tetragonal MoPt6Zn (P4/mmm) by MACE-MPA-0 (machine-learned potential) → unit cell volume (Z = 1) 122.9 Å³
delta2-MoN by DFT-PBE → cell volume 40.67 Å³, number of formula units Z 2